DFT results

With HSE06 hybrid DFT, we obtain for the (100) surface of InGa7As8 [F-43m] (ending in half a plane of Ga over 4 As, from the bulk band edges) a surface electron affinity (EA) of 3.90 eV.
Calculations on the (100) surface of Cr$_2$GaRbO$_8$ [#12] (outermost layer O, subsurface O, from the bulk band edges) with HSE06 hybrid DFT yield a surface electron affinity (EA) of 5.61 eV.
Calculations on the (100) surface of AgCaF$_3$ [#62] (outermost layer 2 F, subsurface AgF, from the bulk band edges) with HSE06 hybrid DFT yield a surface electron affinity (EA) of 3.10 eV.
Calculations on the (010) surface of BaSrTiSe4 [P21/m] (ending in Se over BaSrTiSe2, from the bulk band edges) with HSE06 hybrid DFT yield a surface electron affinity (EA) of 3.66 eV.
With r2SCAN+rVV10, we obtain for the (001) surface of MgHgCd2Se4 [I-42m] (ending in half a plane of Cd over 2 Se, from the bulk band edges) a surface electron affinity (EA) of 4.63 eV.
Calculations on the (100) surface of Cs3BiO3 [P213] (ending in O over Cs, BiO and Cs2O, from the bulk band edges) with HSE06 hybrid DFT yield a surface electron affinity (EA) of 0.68 eV.
With r2SCAN+SOC, we obtain for the (110) surface of In$_2$NAs [#26] (6.7 Å film) a surface electron affinity (EA) of 4.26 eV.
Calculations on the (001) surface of MgRu2O8 [P1] (ending in O over O and Ru, from the bulk band edges) with r2SCAN+rVV10 yield a surface electron affinity (EA) of 6.14 eV.